Computed values

[r²SCAN+rVV10 with HSE06 band edges] SnB₂O₃F₂ [#157], Sb_{Sn}, growth conditions giving the lowest defect formation energy (remark: further charges may be stable): energy of defect formation with the Fermi level at the gap centre = 1.09 eV
[DFT (r2SCAN)] terbium copper antimonide Tb₃Cu₃Sb₄ [#220]: splitting of the top two valence bands = 0.00 eV
[hybrid DFT (HSE06)] RaTi(PO4)2 [C2/m]: calculated smallest valence-to-conduction band separation at the same k-point = 4.49 eV, calculated band gap with SOC = 4.44 eV, calculated minimum direct band gap with spin-orbit coupling = 4.48 eV
[PBE0] ordered Hf₀.₅Zr₀.₅O₂ [#7], Y_{Zr}–Ti_{Hf} pair, ordered arrangement of the alloy atoms (remark: the host may rearrange around Ti_Hf–Y_Zr(+1)): transition level ε(1+/0) measured from the VBM = 1.01 eV
[DFT (r2SCAN)] intermetallic Ca₂PdAu₃Ga₄ [#115]: principal EFG component V_zz at the Ca site = 0.93 ×10²¹ V/m², asymmetry parameter of the electric field gradient at Ca = 0.06, magnitude of the Ca quadrupole coupling constant = 0.914 MHz, highest NQR transition frequency for Ca = 0.196 MHz, principal EFG component V_zz at the Pd site = 3.71 ×10²¹ V/m², asymmetry parameter of the electric field gradient at Pd = 0.00
[hybrid DFT (HSE06)] Cu₂InAlSSe₃ [#1]: optical absorption threshold at 10 per micron = 2.960 eV, reflectance (589 nm) = 22.64 %, refractive index at 589 nm = 2.793, k (589 nm) = 0.235, refractive index at 193 nm = 2.349, k (193 nm) = 1.623
[hybrid DFT (HSE06)] C₁₃H₇CdNO₅ [#2]: calculated energy band gap = 3.97 eV
[DFT (PBEsol)] yttrium sulfide YS, film with its surfaces parallel to the (001) planes, approximately 11 Å thick, with Mn on the outermost Y sites: density of states N(E) averaged over approximately E_F ± 0.2 eV = 0.415 states/eV per atom, spin polarization near the Fermi level = -74.14 %, max. atomic spin moment m_s = 3.913 μB
[r²SCAN+rVV10] potassium lithium cerium sulfide K₄LiCe₃S₈ [#166]: site-resolved magnetic moment (Ce) = 0.39 μB
[PBEsol+U] copper nickel fluoride CuNiF₅ [#2]: static k value = 8.7
[hybrid DFT (HSE06)] Ge3Sb2O9 [P63/m]: calculated energy band gap = 4.47 eV
[r²SCAN+rVV10] C₁₄H₁₂N₂O₆ [#14]: splitting of the top two valence bands = 0.00 eV